{"formula": "EuGeK2Se5", "sg": "P21/c", "xc": "PBE+D3", "unit cell volume (Z = 4) [Å³]": 1012}
{"formula": "Ca3Li2P4Zn2", "sg": "P-3m1", "xc": "PET-OMat-S (machine-learned potential)", "unit cell volume [Å³]": 212.7, "number of formula units Z": 1}
{"formula": "Ga2LaNi2", "sg": "I4/mmm", "xc": "optPBE-vdW", "unit cell volume [Å³]": 181.1, "number of formula units Z": 2}
{"formula": "AlAs3B2", "sg": "Cmcm", "xc": "rev-vdW-DF2", "unit cell volume [Å³]": 486.4, "number of atoms in the cell": 24}
{"formula": "AuPSr", "sg": "P-6m2", "xc": "PBEsol", "unit cell volume (Z = 3) [Å³]": 202.2, "volume per atom [Å³]": 22.46}
{"formula": "B6PbS12Sr2", "sg": "Cc", "xc": "r2SCAN", "unit cell volume [Å³]": 1863, "number of formula units Z": 4}
{"formula": "CuSn4", "sg": "P3121", "xc": "BEEF-vdW", "unit cell volume (15 atoms) [Å³]": 386.7, "volume per atom [Å³]": 25.78}
{"formula": "CNTi2", "sg": "Pmma", "xc": "r2SCAN+SOC", "unit cell volume [Å³]": 78.57, "number of formula units Z": 2}
{"formula": "AlHf5Hg4", "sg": "P4/mmm", "xc": "r2SCAN+SOC", "unit cell volume [Å³]": 199.7, "number of formula units Z": 1, "volume per atom [Å³]": 19.97}
{"formula": "N32O3Sc34Sr", "sg": "I4/m", "xc": "r2SCAN", "unit cell volume (Z = 2) [Å³]": 1609}
{"formula": "CdCl2FTl", "sg": "P21/m", "xc": "rVV10", "unit cell volume [Å³]": 247.1, "number of atoms in the cell": 10}
{"formula": "Nd5Th3P8", "sg": "R-3m", "xc": "r2SCAN+rVV10", "unit cell volume (hexagonal axes) [Å³]": 1218, "number of atoms in the cell": 48}
{"formula": "Al5Cu4Rh3", "sg": "Cmm2", "xc": "PBE", "unit cell volume [Å³]": 337.7, "number of formula units Z": 2, "volume per atom [Å³]": 14.07}
{"formula": "V4W", "sg": "I4/m", "xc": "MACE-MPA-0 (machine-learned potential)", "unit cell volume (10 atoms) [Å³]": 139.4}
{"formula": "Al5CuRu4", "sg": "P4/m", "xc": "PBEsol", "unit cell volume [Å³]": 131.5, "number of formula units Z": 1}
{"formula": "Bi4SSe3Te2", "sg": "Cm", "xc": "PET-MAD-S 1.6+D3(BJ) (machine-learned potential)", "unit cell volume [Å³]": 604.1, "number of formula units Z": 2}